tetragonal ordered GaP0.5Sb0.5 in I-42d, #122, on the lattice of Ga2PAs
functional: LAK
calculated VBM–CBM gap: 1.44 eV

ScAlN2 in P4/mmm
functional: PBEsol on HSE06 bands with spin–orbit coupling
remark: doubtful
isotropic average of the electron mobility at T = 300 K: 437.8 cm² V⁻¹ s⁻¹
in-plane (basal) electron mobility at 300 K: 626.4 cm² V⁻¹ s⁻¹
electron mobility (∥ c, 300 K): 60.60 cm² V⁻¹ s⁻¹
electron mobility parallel to the applied stress at 300 K: 626.4 cm² V⁻¹ s⁻¹
electron mobility μe at 300 K averaged over directions normal to the stress axis: 343.5 cm² V⁻¹ s⁻¹